yttrium oxynitrate (Aem2) / r2SCAN+rVV10 / hole DOS mass mdh 5.0 m₀ / effective valence band density of states (300 K) 2.8e+20 cm^-3 / splitting of the top two valence bands 0.14 eV
Ag2CO2Br2 (C2/m) / r2SCAN+rVV10 / hole DOS mass mdh 5.3 m₀ / effective valence band density of states (300 K) 3.1e+20 cm^-3 / splitting of the top two valence bands 0.00 eV
Na4GeSe4·14H2O (C2) / r2SCAN+rVV10 / hole DOS mass mdh 17 m₀ / effective valence band density of states (300 K) 1.8e+21 cm^-3 / splitting of the top two valence bands 0.01 eV
AlTeBr (P21/c) / r2SCAN+rVV10 / hole DOS mass mdh 1.3 m₀ / effective valence band density of states (300 K) 3.7e+19 cm^-3 / splitting of the top two valence bands 0.03 eV
C12H10Br2FeN2O6 (P21/c) / r2SCAN+rVV10 / hole DOS mass mdh 13 m₀ / effective valence band density of states (300 K) 1.1e+21 cm^-3 / splitting between the top valence band and the next same-spin band 0.00 eV / absolute VBM↑–VBM↓ separation 1.34 eV
DyPaSe4 (C2/m) / r2SCAN+rVV10 / hole DOS mass mdh 0.77 m₀ / effective valence band density of states (300 K) 1.7e+19 cm^-3 / splitting of the top two valence bands 0.68 eV
LuScO2I2 (C2/m) / r2SCAN+rVV10 / hole DOS mass mdh 3.4 m₀ / effective valence band density of states (300 K) 1.6e+20 cm^-3 / splitting of the top two valence bands 0.00 eV
AgAsSe3F6 (C2/m) / r2SCAN+rVV10 / hole DOS mass mdh 4.2 m₀ / effective valence band density of states (300 K) 2.2e+20 cm^-3 / splitting of the top two valence bands 0.04 eV
HgSb2F12 (P-1) / r2SCAN+rVV10 / hole DOS mass mdh 13 m₀ / effective valence band density of states (300 K) 1.2e+21 cm^-3 / splitting of the top two valence bands 0.00 eV
KLiPbS2 (C2/m) / r2SCAN+rVV10 / hole DOS mass mdh 5.4 m₀ / effective valence band density of states (300 K) 3.2e+20 cm^-3 / splitting of the top two valence bands 0.11 eV
Cd(NH3)2B6O10N2H6 (Fdd2) / r2SCAN+rVV10 / hole DOS mass mdh 3.8 m₀ / effective valence band density of states (300 K) 1.8e+20 cm^-3 / splitting of the top two valence bands 0.00 eV
As2SO6 (P21212) / r2SCAN+rVV10 / hole DOS mass mdh 1.9 m₀ / effective valence band density of states (300 K) 6.8e+19 cm^-3 / splitting of the top two valence bands 0.00 eV
GeTeSe (P1) / r2SCAN+rVV10 / hole DOS mass mdh 2.6 m₀ / effective valence band density of states (300 K) 1.1e+20 cm^-3 / splitting of the top two valence bands 0.47 eV
Sb2AsSe2 (C2/m) / r2SCAN+rVV10 / hole DOS mass mdh 0.50 m₀ / effective valence band density of states (300 K) 9e+18 cm^-3 / splitting of the top two valence bands 0.35 eV
HgC4N2H4Cl2 (C2/m) / r2SCAN+rVV10 / hole DOS mass mdh 2.2 m₀ / effective valence band density of states (300 K) 8.3e+19 cm^-3 / splitting of the top two valence bands 0.13 eV
PdSe2Cl2 (C2/m) / r2SCAN+rVV10 / hole DOS mass mdh 0.85 m₀ / effective valence band density of states (300 K) 2e+19 cm^-3 / splitting of the top two valence bands 0.43 eV